Task: estimate the SevenNet-l3i5 (machine-learned potential) result for Nb₂Mo₅ (space group I4/mmm, No. 139) (uniaxially strained by +0.8% along [110]).
Answer: volume 16.6 Å³/atom

Q: What does r2SCAN+rVV10 give for La₄ON₂ (space group R3̄m, No. 166)?
A: The volume is 21.2 Å³/atom.

Q: What does DFT (r2SCAN) give for Na₂NiIO₆ (space group C2/m, No. 12)?
A: The volume is 10.9 Å³/atom.

Q: What does DFT (r2SCAN) give for WRu₅ (space group P6̄2m, No. 189)?
A: The volume is 13.9 Å³/atom.